Q: What does DFT (r2SCAN) give for SnO(SeO3) (Ima2)?
A: The mean Bader charge (Sn) is 2.64 e, the mean Bader charge (Se) is 2.16 e and the mean Bader charge (O) is -1.20 e.

Task: estimate the DFT (r2SCAN) result for Cu$_{3}$Au$_{2}$Ge (Cmmm).
Answer: mean Bader charge (Cu) 0.26 e, mean Bader charge (Au) -0.42 e and mean Bader charge (Ge) 0.04 e

Q: What does DFT (r2SCAN) give for SrRuSbO$_{6}$ (P312)?
A: The mean Bader charge (Sr) is 1.71 e, the mean Bader charge (Ru) is 2.14 e, the mean Bader charge (Sb) is 3.02 e and the mean Bader charge (O) is -1.15 e.

Task: estimate the DFT (r2SCAN) result for Fe$_{2}$Pt$_{2}$Cu$_{3}$ (C2/m).
Answer: mean Bader charge (Fe) 0.65 e, mean Bader charge (Pt) -0.88 e and mean Bader charge (Cu) 0.15 e